First-principles data

r2SCAN+rVV10 gives GaSI (Pca21, #29) a nearest-neighbour bond length d(Ga–S) of 2.30 Å and a nearest-neighbour bond length d(Ga–I) of 2.48 Å.